First-principles data

Crystal  Method  Remark  Result  experiment
film of rhombohedral AgInO2(01-12) on cubic SrTiO3(110)  r2SCAN+rVV10  -  W_sep 1.19 J/m^2; shortest distance across the interface 1.88 Å; interfacial dipole shift -0.00666 eV  -
film of fcc Cu(111) on tetragonal AlGaAs2(100) [zincblende (110)], fit 3  r2SCAN+rVV10  this method failed a lab check: work of separation  W_sep 1.75 J/m^2  -
P4/mmm Ba2Nb5O9(001) on F-43m AlSb(110)  r2SCAN+rVV10  this method failed a lab check: work of separation  W_sep 0.674 J/m^2  -
film of cubic CoAl(110) on fcc Co(110)  r2SCAN+rVV10  -  W_sep 4.25 J/m^2; shortest distance across the interface 2.29 Å; ΔΦ (film relative to the substrate) 0.378 eV  -
film of orthorhombic Ni2Si(001) on orthorhombic BiTaO4(010)  r2SCAN+rVV10  this method failed a lab check: work of separation  W_sep 1.30 J/m^2  -
film of monoclinic La2SiO5(010) on rhombohedral MoS2(0001)  r2SCAN+rVV10  -  W_sep 0.352 J/m^2; shortest distance across the interface 2.60 Å; interfacial dipole shift -0.213 eV  -
film of rock-salt NbN(100) on monoclinic Co2Al9(001)  r2SCAN+rVV10  -  W_sep 2.39 J/m^2; shortest distance across the interface 1.94 Å; ΔΦ (film relative to the substrate) -0.639 eV  -
film of monoclinic Ga4GeO8(001) on rhombohedral CuFeO2(01-12)  r2SCAN+rVV10  -  W_sep 1.71 J/m^2; shortest distance across the interface 1.92 Å; interfacial dipole shift 1.08 eV  -
I-42d CdSiAs2(101) on P42/mnm TiO2(110)  r2SCAN+rVV10  -  W_sep 0.45 J/m^2; shortest distance across the interface 2.34 Å; interfacial dipole shift -0.26 eV  -
film of cubic ZnS(110) on tetragonal Bi2OS2(001)  r2SCAN+rVV10  -  W_sep 0.300 J/m^2; shortest distance across the interface 2.53 Å; interfacial dipole shift 0.436 eV  -
film of rhombohedral CdCl2(0001) on rhombohedral RbPrSe2(10-11), fit 2  r2SCAN+rVV10  -  W_sep 0.164 J/m^2; shortest distance across the interface 3.25 Å; interfacial dipole shift 0.320 eV  -
film of cubic TiN(100) on tetragonal TiH2(112)  r2SCAN+rVV10  -  W_sep 2.66 J/m^2; shortest distance across the interface 2.01 Å; ΔΦ (film relative to the substrate) -0.432 eV  -
Au(001) on CaZrO3(001) (orthorhombic perovskite structure)  r2SCAN+rVV10  this method failed a lab check: a work of adhesion's change between two substrates  W_sep 0.88 J/m^2; work of adhesion (limited to the metal's work of cohesion) 0.88 J/m^2; contact angle 112 °  -
R-3m RbLaO2(10-14) on F-43m GaP(100), fit 2  r2SCAN+rVV10  -  W_sep 1.17 J/m^2; shortest distance across the interface 1.90 Å; interfacial dipole shift -3.21 eV  -
Pnnm FeSe2(010) on Pnma Sn2S3(001)  r2SCAN+rVV10  -  W_sep 0.328 J/m^2; shortest distance across the interface 2.45 Å; interfacial dipole shift 0.343 eV  -
film of Mn5Si3-type Y5Si3(10-10) on t-HfO2(100)  r2SCAN+rVV10  this method failed a lab check: work of separation  W_sep 2.57 J/m^2  -
film of tetragonal Mo5Ge3(100) on tetragonal InBi(001)  r2SCAN+rVV10  -  W_sep 1.49 J/m^2; shortest distance across the interface 2.82 Å; ΔΦ (film relative to the substrate) -0.29 eV  -
film of tetragonal TaO2(100) on cubic CdS(110)  r2SCAN+rVV10  this method failed a lab check: work of separation  W_sep 0.36 J/m^2  -
film of cubic Nb3Ge(100) on tetragonal ZnGa2S4(100)  r2SCAN+rVV10  this method failed a lab check: work of separation  W_sep 2.70 J/m^2  -
film of cubic AlAs(110) on trigonal BaZnO2(01-12)  r2SCAN+rVV10  -  W_sep 1.97 J/m^2; shortest distance across the interface 1.75 Å; interfacial dipole shift 1.38 eV  -
film of rhombohedral RbYS2(10-14) on monoclinic La2SiO5(010)  r2SCAN+rVV10  -  W_sep 0.75 J/m^2; shortest distance across the interface 2.17 Å; interfacial dipole shift 0.17 eV  -
film of face-centered cubic Al(100) on orthorhombic LaInO3(100)  r2SCAN+rVV10  this method failed a lab check: work of separation  W_sep 1.75 J/m^2  -
Pm-3m NbRh3(110) on F-43m BeTe(110)  r2SCAN+rVV10  this method failed a lab check: work of separation  W_sep 2.74 J/m^2  -
film of cubic GeTe(100) on orthorhombic Na3AgO2(110)  r2SCAN+rVV10  -  W_sep 1.05 J/m^2; shortest distance across the interface 1.85 Å; interfacial dipole shift 2.65 eV  -
Cmcm NiB(010) on Fm-3m CaTe(100)  r2SCAN+rVV10  this method failed a lab check: work of separation  W_sep 0.893 J/m^2  -
film of hexagonal AlN(10-10) on orthorhombic Ca2Sn(001), fit 3  r2SCAN+rVV10  -  W_sep 1.53 J/m^2; shortest distance across the interface 2.29 Å; interfacial dipole shift 0.203 eV  -
film of trigonal La2O3(01-11) on trigonal Pr2O3(01-11)  r2SCAN+rVV10  -  W_sep 2.00 J/m^2; shortest distance across the interface 2.35 Å; interfacial dipole shift -0.163 eV  -
Pb(001) on MgO(001) (rock salt structure)  r2SCAN+rVV10  this method failed a lab check: a work of adhesion's change between two substrates  W_sep 0.370 J/m^2; work of adhesion (limited to the metal's work of cohesion) 0.371 J/m^2; contact angle 102 °  Pb on MgO: work of adhesion = 0.57 J/m² ((100) face, solid metal particles, ultrahigh vacuum, adsorption calorimetry)
Pd(001) on LaScO3(001) (orthorhombic perovskite structure)  r2SCAN+rVV10  this method failed a lab check: a work of adhesion's change between two substrates  W_sep 1.61 J/m^2; work of adhesion (limited to the metal's work of cohesion) 1.61 J/m^2; contact angle 104 °  -
P4/mmm FePt(001) on Pm-3m ScF3(100)  r2SCAN+rVV10  this method failed a lab check: work of separation  W_sep 0.926 J/m^2  -
film of cubic ZnSe2(100) on tetragonal BaTiO3(100)  r2SCAN+rVV10  -  W_sep 0.481 J/m^2; shortest distance across the interface 2.75 Å; interfacial dipole shift -0.228 eV  -
film of chalcopyrite AgInTe2(001) on cubic Ca3SnO(100)  r2SCAN+rVV10  -  W_sep 1.37 J/m^2; shortest distance across the interface 2.89 Å; interfacial dipole shift 2.72 eV  -